Computed values

crystal & space group & system & method & remark & result \\
\hline
Zr4Co3Al16 & #123 & - & r2SCAN & - & Im ε_inter at ħω = 3 eV 16; Im ε_inter at ħω = 5 eV 14 \\
substitutional Al on the In site at the TiN(001)/InP(001) interface & - & 1.43×10¹⁴ per cm² & HSE06 & an idealized interface; the same calculation in r2SCAN failed its lab check on Si and Ge & impurity segregation energy (interface minus bulk InP) -0.20 eV \\
YMg2Pd4Sn & #166 & - & r2SCAN & - & real part of the dielectric function at 633 nm -8.7; imaginary dielectric function ε_2(633 nm) 13 \\
AgCu2GaTe4 & Pmm2 & - & HSE06 & - & calculated band gap 0.00 eV \\
HgZn2Se3 & #9 & p-type carriers & r²SCAN+SOC & The undoped crystal's own electrons and holes change the coefficient by 10 μV/K or more up to 10¹⁸ per cm³ at 900 K, and the second set's often at heavier doping and lower temperature too. Those values hang on the gap, and on giving electrons and holes the same relaxation time. r2SCAN usually makes a gap too narrow. HSE06 gives these bands a gap of 1.32 eV & Seebeck coefficient (1e+18 cm⁻³ doping, 600 K) 601 μV K⁻¹; Seebeck coefficient (1e+19 cm⁻³ doping, 600 K) 405 μV K⁻¹; Seebeck coefficient (1e+20 cm⁻³ doping, 600 K) 220 μV K⁻¹; Seebeck coefficient (1e+21 cm⁻³ doping, 600 K) 93 μV K⁻¹ \\
Co2Zn & P43212 & - & r2SCAN & - & maximum on-site magnetic moment 1.95 Bohr magnetons; saturation magnetization 1.16 T; magnitude of the spin polarization at the Fermi level 46 %; FM stabilisation energy against the most favourable competing order 108 meV per magnetic atom \\
amorphous Hf50Ba24Si18La8 oxynitride with 42% N & - & - & r²SCAN+rVV10 & a learned potential made the glass; this method failed its lab check; its conductivities tend to be low & thermal conductivity (Allen-Feldman, 600 K) 0.641 W/m·K \\
LiAlSiO4·H2O & #33 & - & r2SCAN & - & highest infrared-active longitudinal optical mode frequency 3691 1/cm \\
C30H22N2 & #2 & - & r²SCAN+rVV10 & - & m_h* (6° from a) 0.96 m_e; effective mass of holes at 2° to the b-axis 9.2 m_e \\
BaSr2SnS4 & #74 & - & r²SCAN+rVV10 & - & effective electron mass in the b direction 0.36 m_e; electron m* (∥ a) 0.40 m_e; effective electron mass in the c direction 1.1 m_e \\
ordered Mg0.5Hg0.25Cd0.25S & #115 & (001) facet & r²SCAN+rVV10 & - & surface formation energy 0.37 J m⁻² \\
Sn2F3Cl & Cmcm & - & SOGGA & - & directionally averaged hole effective mass (harmonic mean) 0.999 m_e \\